Computed values

At the DFT (r2SCAN) level, Zr2TiNiIr2Al3 (space group Amm2) shows an electron occupation of the 4d subshell per zirconium atom of 3.1, an occupied Zr 4d band center relative to the Fermi level of -2.75 eV, an electron occupation of the 3d subshell per titanium atom of 2.8, an occupied Ti 3d band center relative to the Fermi level of -2.23 eV, an electron occupation of the 3d subshell per nickel atom of 8.9 and an occupied Ni 3d band center relative to the Fermi level of -2.30 eV.
At the r2SCAN+rVV10 level, C9H13NO3 (space group P21) shows an electron occupation of the 2p subshell per carbon atom of 2.8, a C 2p-band center vs. VBM (occupied states) of -5.60 eV, an electron occupation of the 1s subshell per hydrogen atom of 0.6, a H 1s-band center vs. VBM (occupied states) of -6.53 eV, an electron occupation of the 2p subshell per oxygen atom of 4.7 and an O 2p-band center vs. VBM (occupied states) of -4.60 eV.
According to DFT (r2SCAN), Gd3BiSn4O14 (space group R-3m) has an electron occupation of the 2p subshell per oxygen atom of 5.0 and an O 2p-band center vs. VBM (occupied states) of -2.17 eV.
At the DFT (r2SCAN) level, ruthenium oxide (RuO2) (space group Pbcn) shows an electron occupation of the 4d subshell per ruthenium atom of 6.0, an occupied Ru 4d band center relative to the Fermi level of -3.55 eV, an electron occupation of the 2p subshell per oxygen atom of 4.8 and an occupied O 2p band center relative to the Fermi level of -5.16 eV.
According to DFT (r2SCAN), AlPO4 (space group C2/c) has an electron occupation of the 3p subshell per aluminum atom of 0.7, an Al 3p-band center vs. VBM (occupied states) of -4.30 eV, an electron occupation of the 3p subshell per phosphorus atom of 1.1, a P 3p-band center vs. VBM (occupied states) of -5.13 eV, an electron occupation of the 2p subshell per oxygen atom of 5.1 and an O 2p-band center vs. VBM (occupied states) of -2.65 eV.
At the r2SCAN+rVV10 level, C7H12N12O4S (space group P-1) shows an electron occupation of the 2p subshell per nitrogen atom of 3.1, a N 2p-band center vs. VBM (occupied states) of -5.09 eV, an electron occupation of the 3p subshell per sulfur atom of 2.7 and a S 3p-band center vs. VBM (occupied states) of -4.17 eV.
At the r2SCAN+rVV10 level, La2Au2Sb (space group P4/mbm) shows an electron occupation of the 5d subshell per lanthanum atom of 2.2, an occupied La 5d band center relative to the Fermi level of -2.86 eV, an electron occupation of the 4f subshell per lanthanum atom of 0.2, an occupied La 4f band center relative to the Fermi level of -2.29 eV, an electron occupation of the 5d subshell per gold atom of 9.5 and an occupied Au 5d band center relative to the Fermi level of -5.25 eV.
According to DFT (r2SCAN), Ba2Au4ZnGa3 (space group P-4m2) has an electron occupation of the 5p subshell per barium atom of 6.0, an occupied Ba 5p band center relative to the Fermi level of -13.62 eV, an electron occupation of the 5d subshell per gold atom of 9.7, an occupied Au 5d band center relative to the Fermi level of -4.87 eV, an electron occupation of the 3d subshell per zinc atom of 10 and an occupied Zn 3d band center relative to the Fermi level of -7.55 eV.